Calculated properties

[DFT-r2SCAN] FrBe2(BO3)F2 in R32: shortest B–O distance = 1.37 Å, shortest Be–F distance = 1.53 Å, shortest Fr–F distance = 3.03 Å
[PBEsol + SOC] LaHf2Ir2 in I4/mmm: Tc (μ* = 0.10) = 1.2 K, Tc (μ* = 0.16) = 0.36 K
[DFT-r2SCAN] CaZnSbH in R-3m: heat of formation = -0.64 eV/atom
[DFT-r2SCAN] Na3Zn4F12 in Im-3: cell volume per atom = 12.2 Å3/atom
[rVV10] ordered TiS₀.₅Se₁.₅ in #6, uniaxial [100] strain of -3%: near-Fermi-level density of states (DOS, window half-width ≈ 0.2 eV) = 0.295 states/eV per atom, E(ε) − E(0) = 2.780 meV/atom, uniaxial tensile stress (negative in compression) = -1.485 GPa
[DFT-HSE06] amorphous Ga2O3, Ge on Ga's site (remark: this method failed its lab check; a learned potential made the glass; often metastable): std. dev. of the +1/0 charge transition level (above VBM, over sites) = 0.33 eV
[DFT-r2SCAN] ordered In₀.₂₅Ga₀.₇₅N in #8: energy above the ground-state hull = 55 meV/atom, cohesive energy per atom = 4.22 eV/atom, mass density = 6.37 g cm⁻³
[r2SCAN+U+rVV10] rubidium tetrachlorocuprate(II) in #64: Curie temperature TC = 20 K, TMF = 48 K, Curie–Weiss θ = 48 K, energy width of the spin-wave spectrum = 49 meV
[r2SCAN+rVV10 and r2SCAN] Bi1 Sb3 Te6 in #8 (remark: signs depend on the cell's orientation): piezoelectric coefficient e31 = 0.09 C/m2, piezoelectric coefficient e32 = -0.20 C/m2, piezoelectric coefficient e33 = 0.28 C/m2, piezoelectric coefficient e35 = -0.22 C/m2
[TM] cupric sulfide in #194 (remark: doubtful): total energy with respect to the C2/m structure = 41.04 meV/atom
[DFT-r2SCAN] CaMg2NpO6 in R3, 237Np Mössbauer spectrum: neptunium isomer shift referenced to NpAl₂ = -63 mm/s
[DFT-r2SCAN] C3 Cr1 La2 W1 in #8: N_5d(EF) of La in states/(eV·La atom) = 0.45, N_4f(EF) of La in states/(eV·La atom) = 0.090, N_5d(EF) of W in states/(eV·W atom) = 0.70, N_3d(EF) of Cr in states/(eV·Cr atom) = 0.78, N_2p(EF) of C in states/(eV·C atom) = 0.13
[r2SCAN+U] Na3LiCuTeO6 in C2: cell volume per atom = 10.9 Å3/atom
[DFT-PBEsol] ordered HgS₀.₂₅Se₀.₅Te₀.₂₅ in #121: cell volume per atom = 29.2 Å3/atom
[rVV10] Bi3 In1 S6 in #160 (remark: without LO-TO splitting): highest-frequency Γ mode without LO–TO splitting = 259 cm^-1
[r2SCAN with HSE06 band edges] Ba2YTaO6 in Fm-3m, N on O's site (remark: further charges may be stable; The perfect crystal gains by a distortion that a defect or a carrier set off in another calculation, so it is probably unstable at 0 K, and these numbers are for the undistorted form): N_unpaired (q = +3) = 0.00, N_unpaired (q = +2) = 1, N_unpaired (q = 0) = 1, N_unpaired (q = -1) = 0.00